DFT results

formula	symmetry	functional	remark	result
N2S5O7	P1	r²SCAN+D4	-	volume of the conventional unit cell 236.0 Å³; number of formula units Z 1
Cu4O3	I41/amd	r2SCAN	-	conventional cell volume (28 atoms) 333.5 Å³
Al3GaN4	P63mc	MACE-MPA-0 (machine-learned potential)	-	cell volume 174.9 Å³; number of atoms in the cell 16
chalcopyrite ZnSnAs<sub>2</sub>	-	HSE06	-	volume of the unit cell (Z = 4) 407.3 Å³
Ba2ZrTiO6	Fm-3m	PET-OMAD-S (machine-learned potential)	-	volume of the conventional unit cell 541.2 Å³; number of formula units Z 4; volume per atom 13.53 Å³
β-SnF<sub>2</sub>	No. 19	r²SCAN+rVV10	-	unit cell volume (Z = 4) 204.1 Å³
orthorhombic PdSbSe	No. 31	r2SCAN	-	unit cell volume (6 atoms) 135.0 Å³; volume per atom 22.50 Å³
Zr2W3Re	R-3m	LDA	-	unit cell volume (hexagonal axes, Z = 3) 315.5 Å³
ZrNbGa	I4/mmm	r²SCAN+rVV10	-	cell volume V 224.6 Å³; number of formula units Z 4; volume per atom 18.72 Å³
orthorhombic CaRhFeAs<sub>2</sub>	No. 22	PBEsol	-	unit cell volume 338.5 Å³; number of formula units Z 4
monoclinic Ba<sub>3</sub>Fe<sub>2</sub>O<sub>7</sub>	No. 6	r²SCAN+U	-	unit-cell volume (24 atoms) 350.4 Å³; volume per atom 14.60 Å³
tetragonal Ti<sub>2</sub>InGe	No. 123	PET-OMAD-S (machine-learned potential)	-	unit cell volume 67.03 Å³; number of atoms in the cell 4; volume per atom 16.76 Å³
cubic Mn<sub>3</sub>Ga	No. 225	SevenNet-l3i5 (machine-learned potential)	not the ground state	conventional cell volume (16 atoms) 191.9 Å³
rhombohedral Zr<sub>3</sub>TiS<sub>8</sub>	No. 166	PET-MAD-S 1.6+D3(BJ) (machine-learned potential)	-	conventional cell volume (hexagonal axes) 803.6 Å³; number of formula units Z 3
rhombohedral B<sub>2</sub>Al<sub>3</sub>P<sub>4</sub>As	No. 160	PBEsol	-	unit-cell volume (hexagonal axes) 516.7 Å³; number of atoms in the cell 30; volume per atom 17.22 Å³
hexagonal Sc<sub>3</sub>GaN<sub>4</sub>	No. 187	PBEsol	-	volume of the unit cell 101.4 Å³; number of atoms in the cell 8